DFT results

- orthorhombic TaCo4B2 (Cmmm, orthorhombic): DFT-r2SCAN closest B–B contact distance 1.74 Å, nearest-neighbour Co–B distance 2.11 Å, nearest-neighbour Ta–B distance 2.53 Å
- cubic Y3Pd20Ge6 (Fm-3m, cubic): DFT-r2SCAN nearest-neighbour Pd–Ge distance 2.45 Å, nearest-neighbour Y–Pd distance 2.83 Å